Simulation summary

Q: What does DFT (r2SCAN) give for Ba2 Co1 Cu2 O2 S2 [I4/mmm]?
A: The electron DOS effective mass is 2.9 mₑ, the effective density of states in the conduction band at room temperature is 1.3e+20 cm⁻³, the spacing of the two lowest conduction bands in the spin channel of the CBM is 0.19 eV, the hole effective mass is 1.5 mₑ, the mdh* is 2.2 mₑ and the effective density of states in the valence band at room temperature is 8.1e+19 cm⁻³.

Task: estimate the DFT (PBEsol) result for Ni3 P3 Zr2 [Pnma].
Answer: relative increase in electrical resistivity with temperature at room temperature 0.39 % per K, resistivity ρ at T = 77 K 9.3 μΩ cm, 8 nm wire resistivity at room temperature along the best of three axes 84 μΩ cm, current-weighted average electron MFP ⟨ℓ⟩ at room temperature 3.6 nm, Drude relaxation time at room temperature 12 fs and electronic thermal conductivity κe at room temperature estimated using the Wiedemann-Franz law 9.4 W/(m K)

Task: estimate the DFT (r2SCAN) result for Ca1 Mg1 Rh1 [Pnma].
Answer: elastic constant C11 98.2 GPa, elastic constant C12 45.6 GPa, elastic constant C13 39.0 GPa, elastic constant C22 88.7 GPa, elastic constant C23 54.8 GPa and elastic constant C33 97.4 GPa

Q: What does r²SCAN+rVV10 give for I4_1md NbAs (001) grown on R3m GeTe (11-20)?
A: The d_min (film–substrate) is 2.54 Å.